[r²SCAN + SOC] CdMg6O8Zn (P4/mmm, no. 123), positive charge carriers (holes): thermopower at 600 K for a doping level of 1e+18 cm⁻³ = 576 μV/K, thermopower at 600 K for a doping level of 1e+19 cm⁻³ = 377 μV/K, thermopower at 600 K for a doping level of 1e+20 cm⁻³ = 180 μV/K, thermopower at 600 K for a doping level of 1e+21 cm⁻³ = 60 μV/K
[r²SCAN] Ag5As (Amm2): nearest-neighbour Ag–Ag distance = 2.89 Å, minimum Ag–As interatomic distance = 2.90 Å
[r²SCAN+rVV10] Ga3S4 (C2/m, no. 12): formation energy from the elements = -0.79 eV/atom
[r²SCAN] non-crystalline ITO (Sn:In = 52:48) (remark: a learned potential made the glass): DC dielectric constant = 14.703